Crystal, Space group, Theory, Remark, Net moment [μB per formula unit]
Co2RhSb3, P-6m2, r²SCAN+rVV10, -, 0.00
tetragonal NaAlS₂, I4/mcm, r²SCAN+rVV10, -, 0.00
orthorhombic Nb₃GaSi₅, Cmcm, r2SCAN, -, 0.00
tetragonal GaPBr₄Cl₄, I-4, r²SCAN+rVV10, -, 0.00
triclinic CaAg₄F₇, P-1, r2SCAN, -, 0.00
3R-AgScO₂, -, r2SCAN, -, 0.00
tetragonal Hg₂SnSe₄, I-4, HSEsol, -, 0.00
Mn3HgTe4, R3m, r²SCAN+rVV10, not the ground state, 15.00
Pt3Sb, Pm-3m, r2SCAN, -, 0.00
RbAg3Te2, C2/m, r²SCAN+rVV10, -, 0.00
monoclinic Fe₇Si₂O₁₂, C2/c, PBEsol, -, 29.99
cubic Ni₂PbO₄, Fd-3m, v2-sregTM, another spin order may be lower, 3.95